DFT results

Y3CuAg2 (space group P4/mmm) | r²SCAN | imaginary dielectric function ε2 (interband only) at 0.5 eV: 62 | imaginary dielectric function ε2 (interband only) at 0.75 eV: 51 | imaginary dielectric function ε2 (interband only) at 1 eV: 28 | imaginary dielectric function ε2 (interband only) at 1.25 eV: 11 | imaginary dielectric function ε2 (interband only) at 1.5 eV: 6.9 | imaginary dielectric function ε2 (interband only) at 2 eV: 6.1
orthorhombic ZnZr2P (space group No. 38) | r²SCAN | imaginary dielectric function ε2 (interband only) at 0.5 eV: 47 | imaginary dielectric function ε2 (interband only) at 0.75 eV: 24 | imaginary dielectric function ε2 (interband only) at 1 eV: 20 | imaginary dielectric function ε2 (interband only) at 1.25 eV: 18 | imaginary dielectric function ε2 (interband only) at 1.5 eV: 20 | imaginary dielectric function ε2 (interband only) at 2 eV: 15